## ScIn2GaAl3N7 (Cm)
r²SCAN results
average distance from Ga to its 4 nearest neighbors: 1.971 Å
average distance from In to its 4 nearest neighbors: 2.146 Å